Computed values

[r²SCAN] As2CoHf3Ti3 (space group P-62m): mean imaginary dielectric constant ε₂ due to interband transitions at wavelengths of 800 to 2500 nm = 37
[r²SCAN] IrLa (space group Pnma): mean imaginary dielectric constant ε₂ due to interband transitions at wavelengths of 800 to 2500 nm = 37
[r²SCAN] Hf4In5Ir2 (space group P2/m): mean imaginary dielectric constant ε₂ due to interband transitions at wavelengths of 800 to 2500 nm = 39
[r²SCAN] Ca2CuRh2Si3 (space group Amm2): mean imaginary dielectric constant ε₂ due to interband transitions at wavelengths of 800 to 2500 nm = 30
[r²SCAN] Cu3Ag (space group P-1): mean imaginary dielectric constant ε₂ due to interband transitions at wavelengths of 800 to 2500 nm = 3.9
[r²SCAN] BiRhY (space group Pnma): mean imaginary dielectric constant ε₂ due to interband transitions at wavelengths of 800 to 2500 nm = 18
[r²SCAN] LaMnSi2 (space group Cmcm): mean imaginary dielectric constant ε₂ due to interband transitions at wavelengths of 800 to 2500 nm = 34
[r²SCAN] Y2Ir4ZnSi3 (space group P-4m2): mean imaginary dielectric constant ε₂ due to interband transitions at wavelengths of 800 to 2500 nm = 29
[r²SCAN] Sr3Pt7Au2 (space group R-3m): mean imaginary dielectric constant ε₂ due to interband transitions at wavelengths of 800 to 2500 nm = 33
[r²SCAN] Ge4InLa2Pd3 (space group P-4m2): mean imaginary dielectric constant ε₂ due to interband transitions at wavelengths of 800 to 2500 nm = 25
[r²SCAN] NiZn5 (space group Amm2): mean imaginary dielectric constant ε₂ due to interband transitions at wavelengths of 800 to 2500 nm = 28
[r²SCAN] Nb4MoSi3 (space group I4/mcm): mean imaginary dielectric constant ε₂ due to interband transitions at wavelengths of 800 to 2500 nm = 44
[r²SCAN] GaSbY2Zr2 (space group I4mm): mean imaginary dielectric constant ε₂ due to interband transitions at wavelengths of 800 to 2500 nm = 28
[r²SCAN] Fe2Nb2Y (space group I4/mmm): mean imaginary dielectric constant ε₂ due to interband transitions at wavelengths of 800 to 2500 nm = 36
[r²SCAN] CaCuSi3Y (space group Fmmm): mean imaginary dielectric constant ε₂ due to interband transitions at wavelengths of 800 to 2500 nm = 14
[r²SCAN] GaIn2Y2 (space group C2/m): mean imaginary dielectric constant ε₂ due to interband transitions at wavelengths of 800 to 2500 nm = 29
[r²SCAN] Al3Pt2RhZr3 (space group P-62m): mean imaginary dielectric constant ε₂ due to interband transitions at wavelengths of 800 to 2500 nm = 26
[r²SCAN] TaV6W5 (space group Immm): mean imaginary dielectric constant ε₂ due to interband transitions at wavelengths of 800 to 2500 nm = 22
[r²SCAN] Ir2LaSi4 (space group Pnma): mean imaginary dielectric constant ε₂ due to interband transitions at wavelengths of 800 to 2500 nm = 19
[r²SCAN] CoGe4Ir2 (space group C2/m): mean imaginary dielectric constant ε₂ due to interband transitions at wavelengths of 800 to 2500 nm = 16
[r²SCAN] AsCSb2Zr4 (space group P-3m1): mean imaginary dielectric constant ε₂ due to interband transitions at wavelengths of 800 to 2500 nm = 28
[r²SCAN] YTi2Ga2 (space group I4/mmm): mean imaginary dielectric constant ε₂ due to interband transitions at wavelengths of 800 to 2500 nm = 33
[r²SCAN] GaLaRh2Si (space group I4mm): mean imaginary dielectric constant ε₂ due to interband transitions at wavelengths of 800 to 2500 nm = 27
[r²SCAN] AgAl4Ge2Y (space group R-3m): mean imaginary dielectric constant ε₂ due to interband transitions at wavelengths of 800 to 2500 nm = 15